DFT results

Within DFT (r2SCAN), La2AsS (space group P4/mmm) is found to have an absolute entropy at 298.15 K of 145.64 J/(mol K).